Calculated properties

At the r²SCAN shifted to the HSE06 gap level, orthorhombic Bi3Br2KO4 (space group Amm2, orthorhombic) shows a refractive index at 589 nm (along a) of 2.32, a refractive index at 589 nm (along b) of 2.33 and a refractive index at 589 nm (along c) of 2.16.
According to r²SCAN shifted to the HSE06 gap, tetragonal Ag2F8Sr (space group I422, tetragonal) has a refractive index at 589 nm (across c) of 1.64 and a refractive index at 589 nm (along c) of 1.80.
At the r²SCAN+rVV10 shifted to the HSE06 gap level, monoclinic Ag3Br6Li2Tl (space group C2/m, monoclinic) shows a refractive index at 589 nm (along b) of 2.10, a refractive index at 589 nm (at 43° from a) of 2.15 and a refractive index at 589 nm (at 28° from c) of 2.18.
At the r²SCAN shifted to the HSE06 gap level, monoclinic AuIrO8S2 (space group C2/m, monoclinic) shows a refractive index at 589 nm (at 39° from a) of 1.84, a refractive index at 589 nm (along b) of 1.85 and a refractive index at 589 nm (at 48° from c) of 1.89.